First-principles data

SevenNet-l3i5 (machine-learned potential) predicts that Tl₃AsO₃ (space group R3m, rhombohedral) has a unit cell volume (hexagonal axes, Z = 3) of 474.9 Å³.
optB86b-vdW predicts that ZrOs2Sn (space group Fm-3m) has a unit cell volume (16 atoms) of 272.2 Å³.